DFT results

compound, space group, system, functional, remark, result
Cu2AlGaO4, Imm2, -, WC, doubtful: it includes the strain energy of another functional's geometry, energy of mixing from CuAlO2 and CuGaO2 in the P63/mmc structure 7.834 meV/atom
In6PAs4Sb, P3m1, "Pb substitutional on In (site 4 of 6), 1/18 substitution", vdW-DF3-opt2, -, computed gap between filled and empty levels 0.000 eV
stannite Cu2CdSnSe4, I-42m, -, r²SCAN + SOC, "The undoped crystal's own electrons and holes change the coefficient by 10 μV/K or more up to 10¹⁹ per cm³ at 300 K, up to 10²⁰ at 600 K and up to 10²⁰ at 900 K, and the second set's often at heavier doping and lower temperature too. Those values, of which some even have their sign reversed, hang on the gap, and on giving electrons and holes the same relaxation time. r2SCAN can close a real gap", undoped conductivity over relaxation time (300 K) 0.60 ×10¹⁸ per Ω m s; undoped conductivity over relaxation time (600 K) 1.7 ×10¹⁸ per Ω m s; undoped conductivity over relaxation time (900 K) 3.3 ×10¹⁸ per Ω m s
TlTaS3, Pnma, "Cl substitutional on S, Wyckoff position 4c at (0.25, 0.25, 0.79), growth conditions giving the defect its lowest formation energy", r²SCAN with HSE06 band edges, -, formation energy with Fermi level in mid gap -0.17 eV